mercury(II) sulfate (HgSO4) (Pmn21, No. 31) | r2SCAN+rVV10 | cell volume V: 150.8 Å³ | number of atoms in the cell: 12